{"formula": "MoMg2CaN4", "sg": "Pmn21", "xc": "r2SCAN", "remark": "signs depend on the cell's orientation", "d31 (SHG) [pm/V]": 6.06, "d33 (SHG) [pm/V]": -4.56, "d32 (SHG) [pm/V]": 3.60}
{"formula": "ZnCl2", "sg": "Pna21", "xc": "r2SCAN", "remark": "signs depend on the cell's orientation", "d33 (SHG) [pm/V]": 1.53, "d31 (SHG) [pm/V]": -0.86, "d32 (SHG) [pm/V]": -0.73}
{"formula": "proustite silver thioarsenite", "xc": "r2SCAN", "remark": "signs depend on the cell's orientation", "d33 (SHG) [pm/V]": 18.1, "d22 (SHG) [pm/V]": -12.9, "d31 (SHG) [pm/V]": -11.2}
{"formula": "In4CdP4Se", "sg": "R3m", "xc": "r2SCAN", "remark": "signs depend on the cell's orientation", "d33 (SHG) [pm/V]": 88.8, "d22 (SHG) [pm/V]": -63.1, "d31 (SHG) [pm/V]": -46.4}
{"formula": "Ag3Mg2SbO6", "sg": "P3112", "xc": "r2SCAN", "remark": "signs depend on the cell's orientation", "d22 (SHG) [pm/V]": 0.01}
{"formula": "AlY3Se6", "sg": "Cmc21", "xc": "r2SCAN", "remark": "signs depend on the cell's orientation", "d33 (SHG) [pm/V]": -11.6, "d32 (SHG) [pm/V]": 8.22, "d31 (SHG) [pm/V]": 7.24}
{"formula": "C4H12BKO12Sr", "sg": "P1", "xc": "r2SCAN", "remark": "signs depend on the cell's orientation", "d12 (SHG) [pm/V]": 0.10, "d33 (SHG) [pm/V]": 0.07, "d16 (SHG) [pm/V]": -0.03, "d11 (SHG) [pm/V]": 0.01}